DFT results

compound & symmetry & functional & result \\
\hline
InAl3P4 & P-4m2 & GFN1-xTB (tight binding) & unit cell volume 181.7 Å³; number of atoms in the cell 8 \\
Ta9Fe21Al10 & P4/mmm & r2SCAN & unit cell volume 504.4 Å³; number of formula units Z 1; volume per atom 12.61 Å³ \\
RbCr2H5S & Amm2 & r2SCAN & unit cell volume 308.0 Å³; number of atoms in the cell 18 \\
W2Mo & P-3m1 & r2SCAN & unit cell volume (3 atoms) 47.46 Å³; volume per atom 15.82 Å³ \\